{"compound": "Ru3Rh2CoAl6", "space_group": "C2/m", "system": "Pt substituting for Ru (site 1 of 2), 1 in 6", "method": "DFT (LDA)", "remark": "doubtful: it includes the strain energy of another functional's geometry", "substitution energy [eV]": -1.18}
{"compound": "SrZnOTe", "space_group": "Pnma", "method": "r2SCAN shifted to the HSE06 gap", "refractive index at 589 nm (along a)": 2.36, "refractive index at 589 nm (along b)": 2.56, "refractive index at 589 nm (along c)": 2.36}